Task: estimate the r2SCAN + SOC result for electrons in Sr3SiO5 (P4/ncc).
Answer: maximum power factor divided by relaxation time at 300 K with a Seebeck coefficient magnitude of at least 100 μV/K 2.7 ×10¹⁰ W/(m K² s), maximum power factor divided by relaxation time at 600 K with a Seebeck coefficient magnitude of at least 100 μV/K 7.9 ×10¹⁰ W/(m K² s) and maximum power factor divided by relaxation time at 900 K with a Seebeck coefficient magnitude of at least 100 μV/K 26 ×10¹⁰ W/(m K² s)

Task: estimate the r2SCAN + SOC result for hole carriers in Ruddlesden–Popper Li₂La₂Ti₃O₁₀.
Answer: Seebeck coefficient (1e+18 cm⁻³ doping, 900 K) 861 μV/K, Seebeck coefficient (1e+19 cm⁻³ doping, 900 K) 663 μV/K, Seebeck coefficient (1e+20 cm⁻³ doping, 900 K) 465 μV/K and Seebeck coefficient (1e+21 cm⁻³ doping, 900 K) 266 μV/K